Computed values

At the r2SCAN+rVV10 level, ZnGa2TeSe3 [P1] (remark: without LO-TO splitting) shows a top zone-centre optical mode of 248 1/cm.
At the r2SCAN+rVV10 level, hexagonal WMo3Se8 [P-6m2] shows a stiffness matrix element C11 of 190 GPa, a stiffness matrix element C12 of 45.2 GPa, a stiffness matrix element C13 of 11.3 GPa, a stiffness matrix element C33 of 48.1 GPa and a stiffness matrix element C44 of 15.7 GPa.
At the r²SCAN level, bikitaite (LiAlSi2O6·H2O) [P1] shows a maximum squared thickness-shear coupling factor of 2.5 %, a largest thin-film piezoelectric coefficient e31,f of 0.24 C m⁻² and a maximum harvesting FOM (e31,f)²/(ε_0ε_r) of 1.2 GPa.
At the HSE level, tetragonal MnHf(AsO4)2 [I-4m2] shows a calculated band gap of 4.1 eV.
At the r2SCAN+rVV10 level, monoclinic Zn3TeSe2O4 [P2_1/c] shows a magnetic moment per atom of 0.0 μB/atom.
At the GGA-PBEsol level, monoclinic Ti2NiAs(0 1 0) surface [P2_1/m] (5.4 Å thick) shows an E_vac − EF of 3.8 eV.
According to r2SCAN+rVV10 shifted to the HSE06 gap, triclinic C13H16N2O6S [P1] has a direct absorption edge (α = 1 μm⁻¹) of 3.54 eV, a calculated offset of the absorption onset above the band gap of 0.02 eV, a direct absorption edge (α = 10 μm⁻¹) of 4.32 eV, a 589 nm absorption coefficient due to k-conserving transitions of 0.00 per μm and a η_max of an ideal 0.5 μm thick solar cell (direct transitions only) of 1.0 %.
According to r2SCAN+rVV10, Cd3Ta6O11 [P-3m1] has a ΔHf of -2.2 eV atom⁻¹.
According to r2SCAN with HSE06 band edges, F on O's site in YCo3O6 [C2/m] (site 8j at 0.23 0.33 0.69, in equilibrium with the phases into which the crystal would decompose) (remark: further charges may be stable) has a formation energy with the Fermi level at midgap of 2.20 eV.
According to r²SCAN, tetragonal Sr2Ca2P2O [I4/mmm] has a root mean square atomic displacement (Sr, ∥ c, 298 K) of 0.087 Å, a u_rms,⊥c(Sr, 298 K) of 0.108 Å, a root mean square atomic displacement (Ca, ∥ c, 298 K) of 0.108 Å, a u_rms,⊥c(Ca, 298 K) of 0.088 Å, a root mean square atomic displacement (P, ∥ c, 298 K) of 0.085 Å and a u_rms,⊥c(P, 298 K) of 0.092 Å.
According to r²SCAN, orthorhombic CdAmTiSbO7 [Imma] has a 300 K effective density of valence-band states NV of 3e+20 per cm³, a ΔE to next VB (same spin) of 0.12 eV and an absolute energy difference between the majority- and minority-spin VBMs of 2.59 eV.
At the r²SCAN level, tetragonal CaCuAgGa2 [I-4m2] shows a ΔHf of -0.3 eV atom⁻¹.
According to r²SCAN, rhombohedral PdCu6 [R-3m] has a volume-specific absorption cross-section σ_abs/V of a small sphere in H₂O (400–700 nm) of 24 μm²/μm³ and a volume-specific absorption cross-section σ_abs/V of a small sphere in H₂O (700–1350 nm) of 3.2 μm²/μm³.
At the r²SCAN level, tetragonal Hf3Si2(2 1 0) surface [P4/mbm] shows a surface energy of 2.4 J/m^2.
According to r²SCAN, rhombohedral KTlO2 [R-3m] (T = 300 K) has a 50% thermal conductivity accumulation frequency at 100 nm grain size of 81 1/cm and a 90% thermal conductivity accumulation frequency at 100 nm grain size of 184 1/cm.
According to r²SCAN, tetragonal Sc2ZrZn2 [P4/mbm] has a L* value of 76, an a* (CIELAB colour) of 4, a CIELAB b* of 10 and a C* (CIELAB color) of 11.